First-principles data

At the DFT (r2SCAN) level, a Se interstitial defect (Se_i) in monoclinic C3 N2 Zr8 [C2/m, no. 12] shows a Se–host binding energy for a single guest atom of 1.52 eV, a ΔV_rel(Se_i) of 17.3 Å³ and a change in total magnetic moment of the cell on adding one Se atom of 0.00 μB.